Calculated properties

Compound & Symmetry & Functional & Volume of the unit cell (hexagonal axes, 24 atoms) [Å³] \\
\hline
PbMnF6 & R-3m & HSE & 313.4 \\